Calculated properties

compound, symmetry, method, exothermicity of the reaction with Mg(s) [eV per Mg atom], first-step magnesium uptake by weight of starting material [%]
MgB2C2, Cmce, r2SCAN, 0.00, 0.0